## Ba3Y4Te8 (C2/m)
r²SCAN+rVV10 results
ΔH_f: -1.72 eV per atom

## La11Mn3C18 (0001) surface (R-3), outermost layer La, subsurface La9Mn3C18
r2SCAN results
surface energy σ: 1.10 J m⁻²

## Sr2ZnMnO2S2 (P3m1), 300 K
r2SCAN results
κ_L: 5.3 W m⁻¹ K⁻¹
lattice contribution to thermal conductivity in the isotopically pure limit: 5.3 W m⁻¹ K⁻¹
lattice thermal conductivity of a polycrystal with 100 nm grains: 3.5 W m⁻¹ K⁻¹
lattice thermal diffusivity: 2.8 mm²/s
C_V/V: 1.88 MJ/(m³ K)
anharmonic linewidth/frequency (heat-capacity-weighted, %): 1.9

## Ag2AuIn (I4/mmm)
r2SCAN results
remark: metallic, and in good metals electrons carry most of the heat
electronic heat conductivity λ_e at 300 K by the Wiedemann–Franz–Lorenz law: 110 W m⁻¹ K⁻¹
B/G: 4.53
longitudinal sound velocity: 3.33 km/s
speed of sound (transverse waves): 1.37 km/s
mean sound speed: 1.56 km/s
T_Debye: 176 K
κ_min: 0.49 W m⁻¹ K⁻¹

## melt-quenched amorphous Si0.73Ca0.27O0.548N0.788
r2SCAN results
remark: a learned potential made the glass
static dielectric constant ε_0: 9.228

## Mn5Co6Si (Immm)
r2SCAN results
single-crystal elastic constant C11: 409 GPa
single-crystal elastic constant C12: 157 GPa
single-crystal elastic constant C13: 78.7 GPa
single-crystal elastic constant C22: 333 GPa
single-crystal elastic constant C23: 155 GPa
single-crystal elastic constant C33: 411 GPa

## NiPtZn (Cm)
r2SCAN results
volume: 13.0 Å³/atom

## Pd6ZnAl (Cmmm)
r2SCAN results
G-modulus: 47.3 GPa
Young's modulus of elasticity: 130 GPa
Poisson ratio: 0.37
density ρ: 10.4 g/cm³
bulk modulus: 169 GPa
elastic anisotropy index Aᵁ: 1.2

## MgCrN2 (P6_3/mmc), 300 K
r2SCAN results
50% quantile of the κ_L-weighted phonon frequency distribution for a 100 nm grain size: 229 1/cm
90% quantile of the κ_L-weighted phonon frequency distribution for a 100 nm grain size: 393 1/cm

## cubic perovskite CsCaF3 (Pm-3m), Y on Ca's site, in the growth that favours it most
r²SCAN with HSE06 band edges results
remark: further charges may be stable
defect formation energy of the +1 charge state for E_F at the valence band edge: -7.23 eV
defect formation energy of the -1 charge state for E_F at the valence band edge: 10.48 eV

## LaZrAs (P4/nmm), neutral V_As center, 24-atom cell, μ_i = μ_i(pure element)
r2SCAN results
E_form: 5.06 eV

## Ti2Ta3Nb2 (C2/m)
r2SCAN results
wavelength of the reflectance dip: 540 nm
reflectance R(λ_dip): 44 %

## Zn2Si2Sb3As (C2)
HSE06 results
theoretical E_g: 1.13 eV

## K2PtSb2 (Cmcm)
PBEsol results
remark: without LO-TO splitting
top zone-centre optical mode: 209 1/cm

## ytterbium selenite fluoride (P2_1/c)
r2SCAN results
Yb 5d orbital occupancy per atom: 1.1
Yb 5d-band center vs. VBM (occupied states): -3.84 eV
Yb 4f orbital occupancy per atom: 13
Yb 4f-band center vs. VBM (occupied states): -1.62 eV
Se 4p orbital occupancy per atom: 2.1
Se 4p-band center vs. VBM (occupied states): -4.84 eV

## ScAg3GaBi3 (Pmm2)
r²SCAN+rVV10 results
theoretical E_g: 0.00 eV